compound & symmetry & system & functional & remark & result & experimental value \\
\hline
ordered Zn0.5Hg0.5S & No. 11 & lattice fixed to that of CdHgS2 & rev-vdW-DF2 & - & hole mass (harmonic mean over directions) 0.323 m_e & - \\
As4CaMg5 & No. 164 & - & r2SCAN & - & hole mass (harmonic mean over directions) 0.269 m_e & - \\
In2AlN3 & Cm & - & mBJ & - & hole mass (harmonic mean over directions) 0.512 m_e & - \\
AuBr2ClK4 & No. 10 & - & r2SCAN & doubtful & hole mass (harmonic mean over directions) 1.893 m_e & - \\
AlBiCa2O6 & No. 146 & - & r2SCAN & doubtful & hole mass (harmonic mean over directions) 2.985 m_e & - \\
potassium tetratitanate (K2Ti4O9) & No. 12 & under an applied pressure of 12 GPa & PBEsol & doubtful & hole mass (harmonic mean over directions) 4.294 m_e & - \\
Cd2S2SeZn & No. 156 & under an applied pressure of 3 GPa & r2SCAN & - & hole mass (harmonic mean over directions) 0.369 m_e & - \\
ZnTlAlSeS2Te & P1 & - & r2SCAN+rVV10 & - & hole mass (harmonic mean over directions) 0.300 m_e; energy of mixing from ZnTlAlSe3Te and ZnTlAlS3Te in the P1 structure -1.279 meV/atom & - \\
C3HfSi2 & No. 156 & - & rev-vdW-DF2 & - & hole mass (harmonic mean over directions) 0.473 m_e & - \\
baddeleyite-type titanium(IV) oxide & - & - & r2SCAN & doubtful & hole mass (harmonic mean over directions) 2.210 m_e & TiO2 (anatase, I41/amd): hole mass 0.8 m_e (298 K) \\
C10H18Br2N4S2Sn & P-1 & - & LDA & doubtful & hole mass (harmonic mean over directions) 5.049 m_e & - \\
At2Pb & No. 166 & - & rev-vdW-DF2 & - & hole mass (harmonic mean over directions) 0.489 m_e & - \\